Calculated properties

Task: estimate the vdW-DF2 result for tetragonal BaMn₂P₂ (I4/mmm).
Answer: elastic constant C33 82.5 GPa, elastic constant C44 22.1 GPa and elastic constant C66 32.7 GPa

Task: estimate the r2SCAN+U result for monoclinic TlMnF₄·H₂O (C2/c).
Answer: mean Bader basin volume (Tl) 28.3 Å³, mean Bader basin volume (Mn) 7.7 Å³, mean Bader basin volume (O) 17.2 Å³, mean Bader basin volume (H) 1.7 Å³ and mean Bader basin volume (F) 14.3 Å³

Q: What does r2SCAN give for tetragonal MgZnSn₂As₄ (I-4)?
A: The lowest optical phonon at the zone centre (negative if imaginary) is 65.31 cm⁻¹.

Q: What does r2SCAN give for tetragonal SrCa₂SbN (P4/mmm)?
A: The isochoric specific heat at 298 K is 0.379 J/(g K).